HSE06 + spin-orbit coupling predicts that electrons in PbSe (space group Cmcm) has a Seebeck coefficient at 300 K and a carrier concentration of 1e+18 cm⁻³ of -432 uV/K, a Seebeck coefficient at 300 K and a carrier concentration of 1e+19 cm⁻³ of -244 uV/K, a Seebeck coefficient at 300 K and a carrier concentration of 1e+20 cm⁻³ of -116 uV/K and a Seebeck coefficient at 300 K and a carrier concentration of 1e+21 cm⁻³ of -45 uV/K.
r2SCAN predicts that BaZnSi (space group P6_3/mmc) has a ħω_p of 2.1 eV, a r.m.s. band velocity at the Fermi level of 0.47 ×10⁶ m/s, an electron–phonon coupling-weighted log-average phonon energy ħω_log of 15 meV, a root-mean-square phonon energy ħω_2 weighted by electron–phonon coupling of 20 meV, a λ⟨(ħω)²⟩ of 86 meV² and a λ-weighted median phonon energy of 18 meV.